Calculations on Fm-3m NaF(100) on C2/m MgV2O6(001), fit 2 with r²SCAN+rVV10 yield a W$_{sep}$ of 0.383 J m⁻², a d$_{min}$ (film–substrate) of 2.04 Å and an interface dipole potential of -1.26 eV. With r²SCAN+rVV10, we obtain for Pm-3n V3Sb(100) on Fm-3m Al(111), fit 3 a W$_{sep}$ of 3.11 J m⁻², a d$_{min}$ (film–substrate) of 2.42 Å and an interfacial contact potential of -0.625 eV. With r²SCAN+rVV10, we obtain for the perovskite YScO$_3$ (100)/tetragonal CuAlSe$_2$ (110) interface a W$_{sep}$ of 1.41 J m⁻², a d$_{min}$ (film–substrate) of 1.76 Å and an interface dipole potential of -1.55 eV. Calculations on the tetragonal CdZnTe$_2$ (100) [zincblende (110)]/tetragonal MgF$_2$ (110) interface with r²SCAN+rVV10 yield a W$_{sep}$ of 0.580 J m⁻², a d$_{min}$ (film–substrate) of 2.39 Å and an interface dipole potential of -0.418 eV.